Compound, Space group, Theory, Result
Bi6AtO12, R-3, r2SCAN+rVV10, number of 2p electrons per oxygen atom in filled states 5.0; DOS-weighted average of E − E_VBM over occupied O 2p states -2.76 eV
LaYAl, I4mm, r2SCAN, number of 3p electrons per aluminum atom in filled states 2.1; Al 3p-band center vs. EF (occupied states) -1.71 eV
Sc3RuPd2, P4/mmm, r2SCAN, number of 3d electrons per scandium atom in filled states 1.8; Sc 3d-band center vs. EF (occupied states) -2.36 eV; number of 4d electrons per ruthenium atom in filled states 7.5; Ru 4d-band center vs. EF (occupied states) -2.14 eV; number of 4d electrons per palladium atom in filled states 9.3; Pd 4d-band center vs. EF (occupied states) -3.72 eV
antiperovskite Nd3PbN, -, r2SCAN+rVV10, number of 5d electrons per neodymium atom in filled states 2.0; Nd 5d-band center vs. EF (occupied states) -2.23 eV; number of 6s electrons per lead atom in filled states 1.5; Pb 6s-band center vs. EF (occupied states) -9.06 eV; number of 6p electrons per lead atom in filled states 3.0; Pb 6p-band center vs. EF (occupied states) -2.37 eV
CoAl4, Cmmm, r2SCAN, number of 3d electrons per cobalt atom in filled states 8.1; Co 3d-band center vs. EF (occupied states) -1.92 eV; number of 3p electrons per aluminum atom in filled states 2.1; Al 3p-band center vs. EF (occupied states) -4.06 eV
Na2CaPuBr8, P2/m, r2SCAN+U, number of 6d electrons per plutonium atom in filled states 2.2; number of 5f electrons per plutonium atom in filled states 4.9; DOS-weighted average of E − E_VBM over occupied Pu 5f states -2.32 eV; number of 4p electrons per bromine atom in filled states 5.5; DOS-weighted average of E − E_VBM over occupied Br 4p states -1.46 eV
CsBa2Fe2F11, I4/mmm, r2SCAN+U, number of 2p electrons per fluorine atom in filled states 5.7; DOS-weighted average of E − E_VBM over occupied F 2p states -2.13 eV
MnSbS2Cl, Pnma, r2SCAN+rVV10, number of 3d electrons per manganese atom in filled states 5.3; DOS-weighted average of E − E_VBM over occupied Mn 3d states -2.60 eV; number of 5s electrons per antimony atom in filled states 1.9; DOS-weighted average of E − E_VBM over occupied Sb 5s states -8.27 eV; number of 5p electrons per antimony atom in filled states 2.3; number of 3p electrons per sulfur atom in filled states 4.7
Ba6Sr3Ca2, C2/m, r2SCAN, number of 5p electrons per barium atom in filled states 6.0; Ba 5p-band center vs. EF (occupied states) -14.65 eV
Y2RuRh, Fm-3m, r2SCAN, number of 4d electrons per yttrium atom in filled states 2.0; Y 4d-band center vs. EF (occupied states) -2.07 eV; number of 4d electrons per ruthenium atom in filled states 7.6; Ru 4d-band center vs. EF (occupied states) -1.49 eV; number of 4d electrons per rhodium atom in filled states 8.4; Rh 4d-band center vs. EF (occupied states) -2.29 eV
CsGd2CuTeS3, Cmcm, r2SCAN+rVV10, number of 5p electrons per cesium atom in filled states 6.0; DOS-weighted average of E − E_VBM over occupied Cs 5p states -8.05 eV; number of 5d electrons per gadolinium atom in filled states 1.9; number of 4f electrons per gadolinium atom in filled states 7.1; DOS-weighted average of E − E_VBM over occupied Gd 4f states -4.85 eV; number of 3d electrons per copper atom in filled states 9.7
C13H14N2O4S2, P2_1, r2SCAN+rVV10, number of 2p electrons per carbon atom in filled states 2.9; DOS-weighted average of E − E_VBM over occupied C 2p states -4.07 eV; number of 1s electrons per hydrogen atom in filled states 0.6; DOS-weighted average of E − E_VBM over occupied H 1s states -5.55 eV; number of 2p electrons per oxygen atom in filled states 4.8; DOS-weighted average of E − E_VBM over occupied O 2p states -3.03 eV
Zr2Ti2BiAs, I4mm, r2SCAN, number of 6p electrons per bismuth atom in filled states 3.6; Bi 6p-band center vs. EF (occupied states) -3.90 eV; number of 4s electrons per arsenic atom in filled states 1.5; As 4s-band center vs. EF (occupied states) -12.09 eV; number of 4p electrons per arsenic atom in filled states 3.8; As 4p-band center vs. EF (occupied states) -4.28 eV
LaFeTh2N5, I4/mcm, r2SCAN, number of 6d electrons per thorium atom in filled states 1.6; Th 6d-band center vs. EF (occupied states) -3.63 eV; number of 5f electrons per thorium atom in filled states 0.7; Th 5f-band center vs. EF (occupied states) -2.53 eV; number of 2p electrons per nitrogen atom in filled states 4.0; N 2p-band center vs. EF (occupied states) -3.18 eV
Na3InPa2Te6, C2/m, r2SCAN+rVV10, number of 5s electrons per tellurium atom in filled states 1.7; DOS-weighted average of E − E_VBM over occupied Te 5s states -11.17 eV; number of 5p electrons per tellurium atom in filled states 4.5; DOS-weighted average of E − E_VBM over occupied Te 5p states -2.77 eV
K2PdVS4, Fddd, r2SCAN+rVV10, number of 3p electrons per potassium atom in filled states 6.0; K 3p-band center vs. EF (occupied states) -13.87 eV; number of 4d electrons per palladium atom in filled states 8.9; Pd 4d-band center vs. EF (occupied states) -2.93 eV; number of 3d electrons per vanadium atom in filled states 3.8; V 3d-band center vs. EF (occupied states) -2.78 eV